Calculated properties

Zr4Al3 (P6/mmm, no. 191) | DFT (r2SCAN) | cell volume V (7 atoms) 138.2 Å³
Ca2CuO3 (Immm, no. 71) | r²SCAN+rVV10 | cell volume V 147.2 Å³ | number of atoms in the cell 12
TiMoC (R3m, no. 160) | DFT (r2SCAN) | cell volume V (hexagonal axes) 114.2 Å³ | number of formula units Z 3 | volume per atom 12.69 Å³
C15 Be2Ta | PET-OMAD-S (machine-learned potential) | cell volume V 272.2 Å³ | number of atoms in the cell 24
CuCoGa4S8 (C2, no. 5) | DFT (r2SCAN) | cell volume V (28 atoms) 569.0 Å³ | volume per atom 20.32 Å³
NaO (P-6m2, no. 187) | hybrid DFT (HSE06) | cell volume V (4 atoms) 50.94 Å³
CuIn5Se8 (P-42m, no. 111) | r²SCAN+rVV10 | cell volume V (Z = 1) 385.4 Å³ | volume per atom 27.53 Å³
Ni2AuGa (P4/mmm, no. 123) | DFT (r2SCAN) | cell volume V 51.69 Å³ | number of atoms in the cell 4 | volume per atom 12.92 Å³
Si-I | DFT (PBE) | cell volume V (8 atoms) 163.5 Å³
MgCd3S2Te2 (Fmm2, no. 42) | DFT (r2SCAN) | cell volume V 941.5 Å³ | number of formula units Z 4
VRh (Pm-3m, no. 221) | DFT (r2SCAN) | cell volume V 27.85 Å³ | number of formula units Z 1
Cu4In3GaO8 (P-3m1) | DFT (PBEsol) | cell volume V (16 atoms) 206.2 Å³
Sr2NbO3N (Imm2, no. 44) | r²SCAN+rVV10 | cell volume V 207.5 Å³ | number of formula units Z 2 | volume per atom 14.82 Å³
Zn2Ru2O5 (P-1, no. 2) | DFT (r2SCAN) | cell volume V (9 atoms) 100.5 Å³
Y2MnNiO6 (P-6m2, no. 187) | DFT (PBEsol) | cell volume V (10 atoms) 120.0 Å³
TaNb2Ag6 (R-3m) | DFT (r2SCAN) | cell volume V (hexagonal axes) 461.6 Å³ | number of formula units Z 3
CSi7 (Pmm2, no. 25) | DFT (PBEsol) | cell volume V 137.0 Å³ | number of atoms in the cell 8
NaLi2MoO4 (I-4, no. 82) | DFT (PBEsol) | cell volume V 198.5 Å³ | number of atoms in the cell 16
InCr2W2O3F9 (R32, no. 155) | r²SCAN+U | cell volume V (hexagonal axes) 684.9 Å³ | number of atoms in the cell 51
In5P2Sb3 (Immm) | DFT (PBEsol) | cell volume V 490.4 Å³ | number of atoms in the cell 20
K2MgZnAu2Se4 (C222, no. 21) | DFT (r2SCAN) | cell volume V (20 atoms) 540.9 Å³
Ti2VSi2 (P4/mbm, no. 127) | DFT (r2SCAN) | cell volume V (10 atoms) 144.3 Å³
FeAl2O4 (I41/amd, no. 141) | r²SCAN+U+rVV10 | cell volume V (28 atoms) 269.4 Å³ | volume per atom 9.620 Å³
NaAlHfO4 (I-4, no. 82) | DFT-LDA | cell volume V 217.3 Å³ | number of formula units Z 2
Ag2SbAlSe4 (Ama2, no. 40) | MACE-MPA-0 (machine-learned potential) | cell volume V (32 atoms) 912.7 Å³
Fe5CoPd2Ni2 (P4/mmm) | DFT (PBEsol) | cell volume V 117.9 Å³ | number of formula units Z 1
δ-NbN | PET-OMat-S (machine-learned potential) | cell volume V (8 atoms) 88.42 Å³
Gd3Pd5RhIn3 (Imm2, no. 44) | DFT (r2SCAN) | cell volume V (24 atoms) 465.4 Å³ | volume per atom 19.39 Å³
MgCdTe2 (P4/mmm, no. 123) | rev-vdW-DF2 | cell volume V 109.2 Å³ | number of formula units Z 1
Sr2Ti2O5 (Cc, no. 9) | r²SCAN+U | cell volume V 509.8 Å³ | number of formula units Z 4 | volume per atom 14.16 Å³
MgCuZn2 (P63/mmc, no. 194) | PET-MAD-S 1.6 (machine-learned potential) | cell volume V 122.6 Å³ | number of atoms in the cell 8
Ca2MnWO6 (P21/c) | DFT (r2SCAN) | cell volume V 238.8 Å³ | number of formula units Z 2